We ran r²SCAN+U on CuCo2O4 (Imma) (at 600 K) and found that its lattice thermal conductivity is 18 W/(m K), its isotopically pure lattice thermal conductivity is 18 W/(m K), its lattice thermal conductivity in 100 nm grains is 10 W/(m K), its lattice thermal diffusivity is 4.6 mm²/s, its isochoric heat capacity is 3.89 MJ/(m³ K) and its heat capacity weighted anharmonic linewidth percent of frequency is 1.3.
We ran DFT (r2SCAN) on Al8C3N4 (R-3m) (at 300 K) (remark: metallic, and in good metals electrons carry most of the heat; the lattice part leaves out scattering by electrons, so may be too high) and found that its lattice thermal conductivity (a) is 61 W/(m K), its lattice thermal conductivity (b) is 61 W/(m K) and its lattice thermal conductivity (c) is 35 W/(m K).